{"formula": "ScRh₂Cu", "sg": "P4/mmm", "xc": "DFT (r2SCAN)", "bulk resistivity times mean free path along the axis where the product is largest [×10⁻¹⁶ Ω m²]": 10.5, "degree of transport spin polarisation [%]": -3}
{"formula": "YFePdSi₂", "sg": "I4̄m2", "xc": "DFT (r2SCAN)", "bulk resistivity times mean free path along the axis where the product is largest [×10⁻¹⁶ Ω m²]": 19.5}
{"formula": "Ta₅AlP₂", "sg": "I4/mcm", "xc": "DFT (r2SCAN)", "bulk resistivity times mean free path along the axis where the product is largest [×10⁻¹⁶ Ω m²]": 14.7}
{"formula": "Sc7Au2S2", "sg": "Imm2", "xc": "DFT (r2SCAN)", "bulk resistivity times mean free path along the axis where the product is largest [×10⁻¹⁶ Ω m²]": 100, "degree of transport spin polarisation [%]": 9}
{"formula": "La₃PtO₇", "sg": "Cmcm", "xc": "DFT (r2SCAN)", "bulk resistivity times mean free path along the axis where the product is largest [×10⁻¹⁶ Ω m²]": 110, "degree of transport spin polarisation [%]": -100}
{"formula": "Ba₃Mg₂Sn₉", "sg": "Immm", "xc": "DFT (r2SCAN)", "bulk resistivity times mean free path along the axis where the product is largest [×10⁻¹⁶ Ω m²]": 49.6}
{"formula": "MgIn₄", "sg": "I4/m", "xc": "DFT (r2SCAN)", "bulk resistivity times mean free path along the axis where the product is largest [×10⁻¹⁶ Ω m²]": 9.82}
{"formula": "Y₂IrSn", "sg": "P2₁/m", "xc": "DFT (r2SCAN)", "bulk resistivity times mean free path along the axis where the product is largest [×10⁻¹⁶ Ω m²]": 59.0}
{"formula": "YCoRu2Ga4", "sg": "R-3m", "xc": "DFT (r2SCAN)", "bulk resistivity times mean free path along the axis where the product is largest [×10⁻¹⁶ Ω m²]": 45.3}
{"formula": "Nb₃V₈Al", "sg": "P3m1", "xc": "DFT (r2SCAN)", "bulk resistivity times mean free path along the axis where the product is largest [×10⁻¹⁶ Ω m²]": 34.6}
{"formula": "HfNi₅P₂", "sg": "Immm", "xc": "DFT (r2SCAN)", "bulk resistivity times mean free path along the axis where the product is largest [×10⁻¹⁶ Ω m²]": 14.2}
{"formula": "Co₃Sn₅Ge", "sg": "C2/m", "xc": "DFT (r2SCAN)", "bulk resistivity times mean free path along the axis where the product is largest [×10⁻¹⁶ Ω m²]": 41.9, "degree of transport spin polarisation [%]": 98}
{"formula": "LaScGa₂Al₂", "sg": "P3̄m1", "xc": "DFT (r2SCAN)", "bulk resistivity times mean free path along the axis where the product is largest [×10⁻¹⁶ Ω m²]": 17.4}
{"formula": "YC2", "sg": "C2/m", "xc": "DFT (r2SCAN)", "bulk resistivity times mean free path along the axis where the product is largest [×10⁻¹⁶ Ω m²]": 89.3}
{"formula": "Mg2Ag3", "sg": "I4/mmm", "xc": "DFT (r2SCAN)", "bulk resistivity times mean free path along the axis where the product is largest [×10⁻¹⁶ Ω m²]": 10.8}
{"formula": "ScAu₂Zn₂Ga₂", "sg": "R3̄m", "xc": "DFT (r2SCAN)", "bulk resistivity times mean free path along the axis where the product is largest [×10⁻¹⁶ Ω m²]": 16.6}
{"formula": "SrPt₃Ge₂", "sg": "P6₃/mmc", "xc": "DFT (r2SCAN)", "bulk resistivity times mean free path along the axis where the product is largest [×10⁻¹⁶ Ω m²]": 106}
{"formula": "LaGd2Mg3Ir2Pt", "sg": "Amm2", "xc": "DFT (r2SCAN)", "bulk resistivity times mean free path along the axis where the product is largest [×10⁻¹⁶ Ω m²]": 44.9}
{"formula": "Mg₆AgAl₂", "sg": "P6̄2m", "xc": "DFT (r2SCAN)", "bulk resistivity times mean free path along the axis where the product is largest [×10⁻¹⁶ Ω m²]": 14.9}
{"formula": "SrYPt₁₀", "sg": "Pmmm", "xc": "DFT (r2SCAN)", "bulk resistivity times mean free path along the axis where the product is largest [×10⁻¹⁶ Ω m²]": 14.5}
{"formula": "Y₂Co₂Cu", "sg": "C2/c", "xc": "DFT (r2SCAN)", "bulk resistivity times mean free path along the axis where the product is largest [×10⁻¹⁶ Ω m²]": 37.0}
{"formula": "TiPdIn", "sg": "Cmcm", "xc": "DFT (r2SCAN)", "bulk resistivity times mean free path along the axis where the product is largest [×10⁻¹⁶ Ω m²]": 30.1}
{"formula": "La₂CuZn₃", "sg": "Fmmm", "xc": "DFT (r2SCAN)", "bulk resistivity times mean free path along the axis where the product is largest [×10⁻¹⁶ Ω m²]": 15.6}
{"formula": "NiRuIr₃", "sg": "P2₁/m", "xc": "DFT (r2SCAN)", "bulk resistivity times mean free path along the axis where the product is largest [×10⁻¹⁶ Ω m²]": 11.9, "degree of transport spin polarisation [%]": -16}
{"formula": "Ba₂CuIO₆", "sg": "I4/mmm", "xc": "DFT (r2SCAN)", "bulk resistivity times mean free path along the axis where the product is largest [×10⁻¹⁶ Ω m²]": 92.2, "degree of transport spin polarisation [%]": 2}
{"formula": "Y₃Co₈Ni", "sg": "R3̄m", "xc": "DFT (r2SCAN)", "bulk resistivity times mean free path along the axis where the product is largest [×10⁻¹⁶ Ω m²]": 17.6, "degree of transport spin polarisation [%]": 53}
{"formula": "LaScZn₂Ga₂", "sg": "P3̄m1", "xc": "DFT (r2SCAN)", "bulk resistivity times mean free path along the axis where the product is largest [×10⁻¹⁶ Ω m²]": 39.0}
{"formula": "Rb2CoFeSe4", "sg": "Fddd", "xc": "r²SCAN+rVV10", "bulk resistivity times mean free path along the axis where the product is largest [×10⁻¹⁶ Ω m²]": 147, "degree of transport spin polarisation [%]": 100}
{"formula": "BaAg5Al2", "sg": "Immm", "xc": "DFT (r2SCAN)", "bulk resistivity times mean free path along the axis where the product is largest [×10⁻¹⁶ Ω m²]": 25.2}
{"formula": "BaPd₄BiP₂", "sg": "P4/mmm", "xc": "DFT (r2SCAN)", "bulk resistivity times mean free path along the axis where the product is largest [×10⁻¹⁶ Ω m²]": 92.0}
{"formula": "ZrPt2Zn3", "sg": "P6/mmm", "xc": "DFT (r2SCAN)", "bulk resistivity times mean free path along the axis where the product is largest [×10⁻¹⁶ Ω m²]": 20.6}
{"formula": "Ba₂GeN₂", "sg": "Cmce", "xc": "DFT (r2SCAN)", "bulk resistivity times mean free path along the axis where the product is largest [×10⁻¹⁶ Ω m²]": 763}